{"formula": "Y₂Au₃Ga₅", "sg": "#115", "xc": "DFT-r2SCAN", "volume of the conventional unit cell [Å³]": 192.8, "number of formula units Z": 1}
{"formula": "AuPTe", "sg": "Cm", "xc": "DFT-r2SCAN", "remark": "doubtful: it relaxed to a cell whose proportions differ from the given one's by over 8%", "cell volume (6 atoms) [Å³]": 146.9}
{"formula": "HfZrNbN₃", "sg": "#156", "xc": "DFT-PBE", "volume of the conventional unit cell (Z = 2) [Å³]": 138.2}
{"formula": "Ta₃WMn₄", "sg": "#47", "xc": "DFT-r2SCAN", "unit cell volume [Å³]": 111.0, "number of atoms in the cell": 8}
{"formula": "HfZrSiGeO₈", "sg": "#119", "xc": "DFT-PBE", "conventional cell volume [Å³]": 277.9, "number of formula units Z": 2}
{"formula": "Ag₂ZnGeSeTe₃", "sg": "#8", "xc": "DFT-PBEsol", "cell volume V [Å³]": 452.3, "number of atoms in the cell": 16}
{"formula": "GdMg", "sg": "P4/mmm", "xc": "DFT-r2SCAN", "cell volume [Å³]": 56.52, "number of atoms in the cell": 2, "volume per atom [Å³]": 28.26}
{"formula": "HgI₂", "sg": "#64", "xc": "HSE06+D3", "conventional cell volume (Z = 4) [Å³]": 463.4}